DFT results

## ZrVSnSe6 (Cm), sheet, 2 layers
r²SCAN+D3(BJ) results
remark: doubtful
spin polarisation near the Fermi level: 67.62 %

## Ir₂FeHf₃ (No. 123), under biaxial strain of +2.4% in the (001) plane, other dimensions fixed
PBEsol results
spin polarisation near the Fermi level: 28.65 %
largest spin moment on one atom: 0.975 μB
energy relative to the unstrained cell: 24.60 meV/atom
mean in-plane stress, positive in tension: 9.870 GPa

## Co₂Mn₂SiGe (No. 31)
r2SCAN results
spin polarisation near the Fermi level: 6.20 %
largest spin moment on one atom: 3.514 μB
energy of mixing from MnCoSi and MnCoGe in the Pnma structure: 2.633 meV/atom

## copper(II) hexafluorozirconate (No. 148)
PBEsol results
spin polarisation near the Fermi level: -99.61 %
largest spin moment on one atom: 0.777 μB

## rocksalt chromium monocarbide, -1% (001) biaxial strain
WC results
remark: doubtful
spin polarisation near the Fermi level: 33.14 %
largest spin moment on one atom: 0.554 μB

## Ba2CuTeO6 (I4/mmm)
PBEsol results
remark: doubtful: two programs disagree under PBEsol
spin polarisation near the Fermi level: -27.14 %

## Ni₄PdMn (No. 216)
PBEsol results
remark: doubtful
spin polarisation near the Fermi level: -25.84 %

## Na2ScTiSe4 (P2/m)
r2SCAN results
spin polarisation near the Fermi level: 99.98 %
largest spin moment on one atom: 0.859 μB